First-principles data

According to DFT-r2SCAN, Co2Ni9Pd in P4/mmm has a total magnetic moment per atom of 0.91 μB per atom.
According to r2SCAN+rVV10, HfNBr in Pmmn (at 300 K) has a 50% thermal conductivity accumulation frequency of 79 cm⁻¹ and a 90% thermal conductivity accumulation frequency of 448 cm⁻¹.
According to r2SCAN with spin–orbit coupling, WFe3Al2 in P4/mmm has a magnetic anisotropy constant K of 2.33 MJ/m³ and a magnetic anisotropy energy (MAE) of 0.37 meV per magnetic atom.
According to DFT-r2SCAN, BaMg5Si3 in Cmcm (at 600 K) has an intragrain lattice thermal conductivity along a for a grain size of 100 nm of 1.2 W/(m·K), a lattice contribution to the thermal conductivity along b within one grain of size 100 nm of 0.89 W/(m·K) and an intragrain lattice thermal conductivity along c for a grain size of 100 nm of 0.90 W/(m·K).